DFT results

r2SCAN+rVV10 predicts that CaIn2SnBi2 (space group Pmc21) has a formation energy relative to the convex hull of 109 meV atom⁻¹, an E_coh per atom of 2.92 eV/atom, a DOS at E_F of 0.41 per eV per atom, a Sommerfeld constant without mass enhancement of 5.76 mJ/(mol K²), a crystallographic density D_x of 7.42 g/cm³ and a formation energy with SOC of -0.230 eV/atom.

r2SCAN+rVV10 gives InPo (space group P6_3/mmc, No. 194) a formation energy relative to the convex hull of 0.0 meV atom⁻¹, an E_coh per atom of 2.84 eV/atom, a DOS at E_F of 0.002 per eV per atom, a Sommerfeld constant without mass enhancement of 0.012 mJ/(mol K²), a crystallographic density D_x of 7.05 g/cm³ and a formation energy with SOC of -0.219 eV/atom.

r2SCAN gives AlSiP (space group P3m1, No. 156) a phonon contribution to the entropy (T = 50 K) of 2.7 J/(mol K), a phonon contribution to the entropy (T = 100 K) of 12.6 J/(mol K), a phonon contribution to the entropy (T = 200 K) of 37.8 J/(mol K), a phonon contribution to the entropy (T = 298 K) of 59.7 J/(mol K), a phonon contribution to the entropy (T = 600 K) of 106.2 J/(mol K) and a phonon contribution to the entropy (T = 1000 K) of 143.4 J/(mol K).

r2SCAN+rVV10 gives Y8PdS3 (space group P6_3mc, No. 186) a formation energy relative to the convex hull of 107 meV atom⁻¹, an E_coh per atom of 5.25 eV/atom, a DOS at E_F of 0.60 per eV per atom, a Sommerfeld constant without mass enhancement of 16.9 mJ/(mol K²) and a crystallographic density D_x of 4.71 g/cm³.

r2SCAN gives TbNiGe (space group Pnma) a formation energy relative to the convex hull of 0.0 meV atom⁻¹, a DOS at E_F of 0.59 per eV per atom, a Sommerfeld constant without mass enhancement of 4.14 mJ/(mol K²) and a crystallographic density D_x of 9.08 g/cm³.

PBEsol+DMFT gives a (001)-oriented surface of Zr6Ru5Pd (space group Immm, No. 71) (6.9 Å film) a Sommerfeld coefficient γ of 27.54 mJ/(mol K²).

PBEsol+DMFT predicts that Mo3Sb (space group Pm-3n, No. 223) has a Sommerfeld coefficient γ of 6.252 mJ/(mol K²).

r2SCAN gives PtInGa2 (space group Cmcm) a formation energy relative to the convex hull of 44 meV atom⁻¹, an E_coh per atom of 3.87 eV/atom, a DOS at E_F of 0.25 per eV per atom, a Sommerfeld constant without mass enhancement of 2.36 mJ/(mol K²), a crystallographic density D_x of 10.33 g/cm³ and a formation energy with SOC of -0.421 eV/atom.

r2SCAN+rVV10 gives non-crystalline ZrO2-La2O3-HfO2 (23.5 mol% HfO2 and 17.6 mol% La2O3, balance ZrO2) (remark: a learned potential made the glass) a vibrational entropy (300 K) of 2.57 k_B per atom and a zero-point vibrational energy (ZPVE) of 62.4 meV atom⁻¹.

r2SCAN gives Ti2IrPt5 (space group Pbam, No. 55) a formation energy relative to the convex hull of 1 meV atom⁻¹, an E_coh per atom of 6.51 eV/atom, a DOS at E_F of 0.44 per eV per atom, a Sommerfeld constant without mass enhancement of 8.32 mJ/(mol K²), a crystallographic density D_x of 17.59 g/cm³ and a formation energy with SOC of -0.881 eV/atom.

r2SCAN gives Ti11Co4Pd9 (space group Cmmm) a formation energy relative to the convex hull of 43 meV atom⁻¹, an E_coh per atom of 4.96 eV/atom, a DOS at E_F of 0.72 per eV per atom, a Sommerfeld constant without mass enhancement of 41.0 mJ/(mol K²) and a crystallographic density D_x of 8.15 g/cm³.

PBEsol+DMFT predicts that MoGaO4 (space group Cmmm, No. 65) has a Sommerfeld coefficient γ of 6.714 mJ/(mol K²).